Computed values

Formula  Symmetry  Case  Functional  Cubic forces at classical thermal displacements percent of harmonic  Four phonon percent of heat carrying phonons scattering  Tunnelling percent of conductivity
BiGaTeO6  P312, #149  at 300 K  r2SCAN  13  8  4
YMn2O5  Pbam, #55  at 300 K  r²SCAN+U  13  3  4